Simulation summary

crystal & symmetry & system & method & mean isomer shift δ (vs. ¹⁸⁹Ir source) [mm/s] \\
\hline
C14 Laves phase ErOs$_2$ & - & 189Os Mössbauer effect & r2SCAN & -1.40 \\
Os2As3P & Pm & 189Os Mössbauer spectrum & r2SCAN & 0.57 \\